First-principles data

We ran PBE on HfTa5C6 (C2/m, No. 12) and found that its cell volume V (Z = 2) is 273.4 Å³.